Simulation summary

When SrPd3Te in I4mm is calculated with r2SCAN, the unit cell volume is 217.5 Å³, the number of atoms in the cell is 10 and the volume per atom is 21.75 Å³. When Mg4AgBi2Sb3 in Pm is calculated with PET-OMAD-S (machine-learned potential), the unit cell volume (Z = 1) is 275.3 Å³. When diamond (C) is calculated with HSE06, the unit cell volume (8 atoms) is 44.66 Å³. When NbVN in P4/nmm is calculated with HSE06, the unit cell volume is 68.50 Å³, the number of atoms in the cell is 6 and the volume per atom is 11.42 Å³. We ran r2SCAN on UZrC2 in Fd-3m and found that its unit cell volume (Z = 16) is 911.4 Å³. We ran MEAM (force field) on Mn5Fe2Ni3 in P4/mmm and found that its unit cell volume (Z = 1) is 118.2 Å³. When BaSr3Ca2Tc2O12 in P-4 is calculated with PBEsol, the unit cell volume is 272.0 Å³ and the number of formula units Z is 1. We ran PET-MAD-S 1.6 (machine-learned potential) on InAlSb2 in P3m1 and found that its unit cell volume is 385.9 Å³ and its number of formula units Z is 3. We ran PET-OMat-S (machine-learned potential) on K4Bi3 in Cmcm and found that its unit cell volume is 1237 Å³ and its number of atoms in the cell is 28. We ran PBE0 on α-SrSiO3 and found that its unit cell volume (Z = 12) is 897.0 Å³. When InGaPAs in Pmm2 is calculated with r2SCAN, the unit cell volume is 193.2 Å³, the number of atoms in the cell is 8 and the volume per atom is 24.16 Å³. When NaLiZnSe2 in Cm is calculated with optB88-vdW, the unit cell volume is 214.5 Å³ and the number of atoms in the cell is 10. We ran r2SCAN+rVV10 on CsNa5Bi2 in Immm and found that its unit cell volume (16 atoms) is 635.5 Å³ and its volume per atom is 39.72 Å³. When Ba2CuInO3S in P4/nmm is calculated with vdW-DF, the unit cell volume (16 atoms) is 306.6 Å³. We ran SevenNet-0 (machine-learned potential) on ZrRuPdSi2 in I-4m2 and found that its unit cell volume (Z = 2) is 158.4 Å³ and its volume per atom is 15.84 Å³. When (SCl2)(I2) in P2/c is calculated with rev-vdW-DF2, the unit cell volume (Z = 2) is 334.6 Å³ and the volume per atom is 33.46 Å³. We ran r2SCAN on Ta5Ge in Cmmm and found that its unit cell volume (12 atoms) is 209.6 Å³. We ran PET-OMat-S (machine-learned potential) on VN in P-62m and found that its unit cell volume (6 atoms) is 56.23 Å³. We ran HSE06 on AlSiCN in P3m1 and found that its unit cell volume is 42.28 Å³ and its number of atoms in the cell is 4. When In2Ga3As3Bi2 in R3m is calculated with r2SCAN, the unit cell volume (hexagonal axes) is 860.5 Å³ and the number of formula units Z is 3. When Cd3Be3SSe5 in P3m1 is calculated with PBE, the unit cell volume (12 atoms) is 271.1 Å³. We ran r2SCAN on PdPtAu14 in Amm2 and found that its unit cell volume (Z = 2) is 551.0 Å³. We ran r2SCAN+rVV10 on Hg2PaBr5 in I4/mmm and found that its unit cell volume is 586.7 Å³ and its number of formula units Z is 2. We ran r2SCAN on AuIn in P4/mmm and found that its unit cell volume (2 atoms) is 41.53 Å³.